Calculated properties

According to r2SCAN+rVV10, hexagonal CaAgSb (#186) has a bulk modulus B of 58 GPa. According to MACE-MPA-0 (machine-learned potential), tetragonal HfTaAg (#129) has a bulk modulus B of 124 GPa. At the r2SCAN meta-GGA level, orthorhombic Li2GeTe3 (#36) shows a bulk modulus B of 23 GPa. According to r2SCAN meta-GGA, cubic HfIrPdAl (#216) has a bulk modulus B of 200 GPa. At the r2SCAN meta-GGA level, triclinic Ba4ZrN4 (#2) shows a bulk modulus B of 57 GPa. At the r2SCAN meta-GGA level, hexagonal HfScZn4 (#186) shows a bulk modulus B of 106 GPa. At the PET-OMat-S (machine-learned potential) level, rhombohedral K2LiSb (#160) shows a bulk modulus B of 10 GPa. According to r2SCAN meta-GGA, trigonal La2Pd3PtIn2 (#156) has a bulk modulus B of 92 GPa. At the r2SCAN meta-GGA level, NaCl-type aluminum phosphide shows a bulk modulus B of 110 GPa. Experimentally, AlP (F-43m) has a bulk modulus of 95 GPa. According to r2SCAN meta-GGA, orthorhombic Cs2Ba3O (#59) has a bulk modulus B of 4 GPa. At the r2SCAN meta-GGA level, Sr2Mg6Sn3 (P-62m) shows a bulk modulus B of 38 GPa. According to r2SCAN meta-GGA, HfNbMn3Ga (P63mc) has a bulk modulus B of 97 GPa. At the r2SCAN meta-GGA level, orthorhombic DyCoSn (#62) shows a bulk modulus B of 78 GPa. According to EAM (force field), orthorhombic ordered Zr0.5Ti0.5Ni3 (#65) has a bulk modulus B of 140 GPa. According to PET-OMat-S (machine-learned potential), tetragonal Cu3GaTe4 (#121) has a bulk modulus B of 51 GPa. At the r2SCAN meta-GGA level, monoclinic Sc6O5 (#12) shows a bulk modulus B of 166 GPa.